formula  space group  functional  result
CaPd3Au2  R-3m  r2SCAN meta-GGA  unit cell volume (hexagonal axes) 624.1 Å³; number of formula units Z 6
InAl4P4N  Imm2  SOGGA11  unit cell volume (Z = 2) 381.7 Å³; volume per atom 19.09 Å³
plumbic oxide  Pnma  MACE-MPA-0 (machine-learned potential)  unit cell volume 166.4 Å³; number of formula units Z 4; volume per atom 13.87 Å³
Sr2H4SeS3  Cm  r²SCAN+D3(BJ)  unit cell volume 446.6 Å³; number of atoms in the cell 20
PtAg14Au  Amm2  r2SCAN meta-GGA  unit cell volume 547.8 Å³; number of formula units Z 2
LiTa5Os4  C2/m  r2SCAN meta-GGA  unit cell volume (20 atoms) 315.8 Å³
cadmium tetraphosphide  P21/c  PET-OMat-S+D3(BJ) (machine-learned potential)  unit cell volume 199.3 Å³; number of atoms in the cell 10
yttrium monoaluminate  R-3c  DFT-LDA  unit cell volume (hexagonal axes) 293.9 Å³; number of formula units Z 6
Ca2Ag2USe6  C2/m  r²SCAN+rVV10  unit cell volume (Z = 2) 586.1 Å³; volume per atom 26.64 Å³
Ag2ZnSiSTe3  Cm  PET-MAD-S 1.6 (machine-learned potential)  unit cell volume 437.8 Å³; number of atoms in the cell 16
HfRu2Ge  Fm-3m  HSE06 hybrid DFT  unit cell volume 238.3 Å³; number of formula units Z 4; volume per atom 14.90 Å³
ZrTiNi2Si2  P-4m2  HSE06 hybrid DFT  unit cell volume (6 atoms) 90.28 Å³
tetragonal thorium diarsenide  -  DFT (PBE)  unit cell volume (Z = 2) 145.4 Å³
ordered Mg0.5Zn0.5O  Pmc21  MACE-MPA-0 (machine-learned potential)  unit cell volume (8 atoms) 97.93 Å³
DyScSe3  Pnma  r²SCAN+rVV10  unit cell volume 477.8 Å³; number of atoms in the cell 20
ilmenite-type magnesium metastannate  -  DFT (PBEsol)  unit cell volume (hexagonal axes) 340.3 Å³; number of formula units Z 6
PbMg4S5  I4/mmm  DFT (PBEsol)  unit cell volume 389.3 Å³; number of formula units Z 2
Hf2TiRh9  P-3m1  DFT (PBEsol)  unit cell volume (12 atoms) 173.2 Å³; volume per atom 14.43 Å³
RbCuC2  P4/mmm  HSE06 hybrid DFT  unit cell volume 103.7 Å³; number of formula units Z 1
CeCuZnP2  P3m1  PET-OMat-S (machine-learned potential)  unit cell volume (Z = 1) 93.01 Å³
Rb4Ce3BiS8  R-3m  r²SCAN+rVV10  unit cell volume (hexagonal axes) 1406 Å³; number of atoms in the cell 48
CaGa2B2O7  R-3c  r2SCAN meta-GGA  unit cell volume (hexagonal axes, Z = 6) 994.5 Å³
GdB2  P6/mmm  DFT (PBE)  unit cell volume 37.14 Å³; number of atoms in the cell 3
CaIrAs  P-6m2  SevenNet-l3i5 (machine-learned potential)  unit cell volume 64.04 Å³; number of atoms in the cell 3
Ta6NiOs  Pm-3  r2SCAN meta-GGA  unit cell volume 133.1 Å³; number of atoms in the cell 8; volume per atom 16.64 Å³
LiSnSe2  Cm  HSE06 hybrid DFT  unit cell volume 429.4 Å³; number of formula units Z 4; volume per atom 26.84 Å³
In5PAs3Sb  R3m  r2SCAN meta-GGA  unit cell volume (hexagonal axes) 877.0 Å³; number of formula units Z 3; volume per atom 29.23 Å³
rock-salt rubidium bromide  -  DFT-LDA  unit cell volume 301.7 Å³; number of atoms in the cell 8
Fe2MoN3  P63/mmc  r2SCAN meta-GGA  unit cell volume 115.0 Å³; number of formula units Z 2
Si3Ge3N8  C2  MACE-MPA-0 (machine-learned potential)  unit cell volume 300.2 Å³; number of formula units Z 2
Zr2ZnAl  Amm2  MACE-MPA-0 (machine-learned potential)  unit cell volume (Z = 2) 153.1 Å³; volume per atom 19.13 Å³
rhombohedral Al4C3  R-3m  rev-vdW-DF2  unit cell volume (hexagonal axes, Z = 3) 243.0 Å³